Simulation summary

r2SCAN+D3(BJ) predicts that C1 O3 Sb1 [R-3m, no. 166] has a unit-cell volume (hexagonal axes) of 385.3 Å³, a number of formula units Z of 6 and a volume per atom of 12.84 Å³.

PBEsol gives Al1 Ga2 In2 Sb5 [R3m, no. 160] a unit cell volume (hexagonal axes) of 932.0 Å³ and a number of formula units Z of 3.

r2SCAN predicts that Bi1 Li1 Mn1 [P4/nmm, no. 129] has a unit cell volume of 133.9 Å³, a number of atoms in the cell of 6 and a volume per atom of 22.32 Å³.

vdW-DF2 gives Nb2RuPt [P4/mmm] a unit cell volume of 69.99 Å³, a number of atoms in the cell of 4 and a volume per atom of 17.50 Å³.